DFT results

With r2SCAN meta-GGA, we obtain for Nb<sub>3</sub>Ge (triniobium germanide) [Pm-3m] a cell volume V of 69.36 Å³ and a number of atoms in the cell of 4.
With r2SCAN meta-GGA, we obtain for Hf<sub>7</sub>B<sub>10</sub>N<sub>2</sub> [P-6m2] a unit cell volume of 389.5 Å³ and a number of formula units Z of 2.
With GGA-PBE, we obtain for rocksalt zirconium(III) nitride a volume of the conventional unit cell (Z = 4) of 96.94 Å³.
With r2SCAN meta-GGA, we obtain for ScPd<sub>3</sub>Sn [Cmcm] a unit cell volume (20 atoms) of 338.2 Å³.
With rev-vdW-DF2, we obtain for H<sub>4</sub>NiO<sub>2</sub>F<sub>2</sub> [C2/m] a unit cell volume (Z = 2) of 145.2 Å³.
Calculations on KH<sub>3</sub>Se<sub>2</sub>O<sub>6</sub> (potassium trihydrogen selenite) [Pbcn] with r2SCAN meta-GGA yield a unit-cell volume of 637.0 Å³ and a number of atoms in the cell of 48.
With GGA-PBE, we obtain for fluorite-type CoSi2 [Fm-3m] a cell volume of 153.9 Å³ and a number of atoms in the cell of 12.
With BEEF-vdW, we obtain for MgCoPd<sub>2</sub>B [P4/mmm] a conventional cell volume of 68.20 Å³ and a number of atoms in the cell of 5.
With WC, we obtain for RuCoPtNi [Pmmm] a unit cell volume (Z = 1) of 49.95 Å³.
With GGA-PBE, we obtain for RhCu<sub>2</sub> [I4/mmm] a unit cell volume of 77.53 Å³, a number of formula units Z of 2 and a volume per atom of 12.92 Å³.
With PBE0, we obtain for BaWO<sub>4</sub> (barium tungsten oxide) [P2<sub>1</sub>] a volume of the conventional unit cell of 182.2 Å³, a number of formula units Z of 2 and a volume per atom of 15.18 Å³.
Calculations on Ni9Pt2Cu [P4/mmm] with r2SCAN meta-GGA yield a volume of the conventional unit cell of 138.0 Å³ and a number of atoms in the cell of 12.
With AM05, we obtain for CsRbI<sub>2</sub> [P4/mmm] a conventional cell volume of 187.1 Å³ and a number of formula units Z of 1.
With r2SCAN meta-GGA, we obtain for polar orthorhombic hafnium dioxide [Pca2<sub>1</sub>] a unit cell volume (12 atoms) of 131.7 Å³ and a volume per atom of 10.98 Å³.
With r2SCAN meta-GGA, we obtain for Ag<sub>5</sub>Ir<sub>3</sub>Te<sub>6</sub> [Cmcm] a unit cell volume (56 atoms) of 1245 Å³.
Calculations on Nb4AuC2 [Cmcm] with r2SCAN meta-GGA yield a volume of the unit cell (28 atoms) of 405.7 Å³ and a volume per atom of 14.49 Å³.
Calculations on GaAlNP [P3m1] with GGA-PBEsol yield a conventional cell volume of 61.72 Å³, a number of formula units Z of 1 and a volume per atom of 15.43 Å³.
With CHGNet 0.3.0 (machine-learned potential), we obtain for tetrataenite (NiFe) a volume of the unit cell (2 atoms) of 22.38 Å³.
With HSE06+D3(BJ), we obtain for Zn<sub>4</sub>Br<sub>7</sub>Cl [Fmm2] a volume of the unit cell of 1314 Å³, a number of formula units Z of 4 and a volume per atom of 27.37 Å³.
Calculations on Mg<sub>2</sub>STe [R3m] with SCAN+rVV10 yield a conventional cell volume (hexagonal axes) of 329.2 Å³, a number of formula units Z of 3 and a volume per atom of 27.43 Å³.
With r²SCAN0, we obtain for UN [Fm-3m] a unit cell volume of 122.5 Å³, a number of formula units Z of 4 and a volume per atom of 15.31 Å³.
With r2SCAN meta-GGA, we obtain for Ag<sub>2</sub>Au<sub>3</sub>Ga<sub>2</sub> [C2/m] a unit-cell volume of 243.7 Å³ and a number of formula units Z of 2.
Calculations on Ca<sub>3</sub>ScGa<sub>4</sub> [P4/mmm] with r2SCAN meta-GGA yield a unit cell volume (8 atoms) of 181.5 Å³.
Calculations on RuZrNbN<sub>2</sub> [R3m] with GGA-PBEsol yield a unit cell volume (hexagonal axes, 15 atoms) of 182.6 Å³.